{"formula": "Hg3HfS2Cl6", "sg": "P21/c", "xc": "r²SCAN+rVV10", "unit cell volume (Z = 2) [Å³]": 618.5, "volume per atom [Å³]": 25.77}
{"formula": "VW2CN2", "sg": "Amm2", "xc": "PBEsol", "unit cell volume [Å³]": 115.8, "number of formula units Z": 2, "volume per atom [Å³]": 9.653}
{"formula": "InSiCN", "sg": "P3m1", "xc": "r²SCAN", "conventional cell volume (Z = 1) [Å³]": 50.45, "volume per atom [Å³]": 12.61}
{"formula": "BaCrF4", "sg": "Fddd", "xc": "r²SCAN+U", "cell volume V (Z = 8) [Å³]": 808.8, "volume per atom [Å³]": 16.85}
{"formula": "AgNi2Pt3", "sg": "P4/mmm", "xc": "r²SCAN", "cell volume V [Å³]": 84.90, "number of formula units Z": 1, "volume per atom [Å³]": 14.15}
{"formula": "Cd2OSe", "sg": "Fdd2", "xc": "PBEsol", "remark": "doubtful: it relaxed to a cell whose proportions differ from the given one's by over 8%", "unit cell volume [Å³]": 676.9, "number of formula units Z": 8}
{"formula": "Cs2GdS4Tm", "sg": "P-3m1", "xc": "r²SCAN+rVV10", "unit cell volume (8 atoms) [Å³]": 227.2}
{"formula": "C3GeSi4", "sg": "Amm2", "xc": "r²SCAN", "cell volume (16 atoms) [Å³]": 201.7}
{"formula": "B2 GaRu", "sg": "Pm-3m", "xc": "HSEsol", "unit cell volume (Z = 1) [Å³]": 26.20}
{"formula": "LiMn3N", "sg": "Pm-3m", "xc": "r²SCAN", "unit-cell volume (5 atoms) [Å³]": 62.60}
{"formula": "B4CsNO2Sc4", "sg": "R3m", "xc": "r²SCAN", "unit cell volume (hexagonal axes) [Å³]": 439.6, "number of atoms in the cell": 36}
{"formula": "Au4CsSr", "sg": "P6/mmm", "xc": "r²SCAN", "unit-cell volume (Z = 1) [Å³]": 176.2}
{"formula": "BaGa2Pd2Y", "sg": "P-3m1", "xc": "r²SCAN", "unit-cell volume [Å³]": 140.9, "number of atoms in the cell": 6}
{"formula": "Ga12Mn", "sg": "Im-3", "xc": "HSE06", "remark": "doubtful", "unit cell volume [Å³]": 462.9, "number of formula units Z": 2, "volume per atom [Å³]": 17.80}
{"formula": "Nb2SnTi", "sg": "P42/mmc", "xc": "vdW-DF3-opt1", "volume of the conventional unit cell (8 atoms) [Å³]": 144.6, "volume per atom [Å³]": 18.08}
{"formula": "Ga7InNb8O32", "sg": "Cm", "xc": "r²SCANh", "volume of the conventional unit cell [Å³]": 1206, "number of formula units Z": 2, "volume per atom [Å³]": 12.56}
{"formula": "BiNaS2", "sg": "I41/amd", "xc": "PBEsol", "unit cell volume (16 atoms) [Å³]": 367.1}
{"formula": "RbNdO2", "sg": "R-3m", "xc": "r²SCAN", "conventional cell volume (hexagonal axes) [Å³]": 226.6, "number of atoms in the cell": 12, "volume per atom [Å³]": 18.88}
{"formula": "In2AlAsSb2", "sg": "P3m1", "xc": "PBE", "unit cell volume (Z = 1) [Å³]": 192.0, "volume per atom [Å³]": 32.00}
{"formula": "AlBi3Se6", "sg": "R3m", "xc": "GFN1-xTB (tight binding)", "cell volume V (hexagonal axes) [Å³]": 734.0, "number of atoms in the cell": 30}
{"formula": "La2NiSn4", "sg": "Amm2", "xc": "r²SCAN", "cell volume (Z = 2) [Å³]": 369.4}
{"formula": "GeIn2Te4", "sg": "P-3", "xc": "r²SCAN+rVV10", "cell volume V (Z = 6) [Å³]": 1379}
{"formula": "CdPb2Se2Te", "sg": "Imm2", "xc": "MACE-MPA-0 (machine-learned potential)", "volume of the conventional unit cell (12 atoms) [Å³]": 358.0}
{"formula": "ordered GaP0.5As0.5", "sg": "P3m1", "xc": "PBE+D3", "cell volume (4 atoms) [Å³]": 88.67}
{"formula": "Hg3S2Se", "sg": "Cm", "xc": "MACE-MPA-0 (machine-learned potential)", "cell volume V [Å³]": 681.5, "number of formula units Z": 4}
{"formula": "CrNb4", "sg": "I4/m", "xc": "PET-OMat-S (machine-learned potential)", "unit cell volume (Z = 2) [Å³]": 170.0, "volume per atom [Å³]": 17.00}
{"formula": "C3Ta2Zr", "sg": "Immm", "xc": "PBEsol", "unit cell volume [Å³]": 137.5, "number of atoms in the cell": 12}
{"formula": "OSTa", "sg": "Cmmm", "xc": "MACE-MPA-0 (machine-learned potential)", "unit-cell volume (12 atoms) [Å³]": 185.8}
{"formula": "SV", "sg": "Cm", "xc": "PBEsol", "unit cell volume (8 atoms) [Å³]": 108.0, "volume per atom [Å³]": 13.50}
{"formula": "GaLuO4Zn", "sg": "P2/m", "xc": "r²SCAN", "conventional cell volume (Z = 4) [Å³]": 341.6}
{"formula": "Al3NbPtRu4Ti", "sg": "Amm2", "xc": "PET-OMat-S (machine-learned potential)", "unit cell volume (Z = 2) [Å³]": 291.3}
{"formula": "CuW5", "sg": "P4/mmm", "xc": "r²SCAN", "unit-cell volume [Å³]": 91.36, "number of atoms in the cell": 6, "volume per atom [Å³]": 15.23}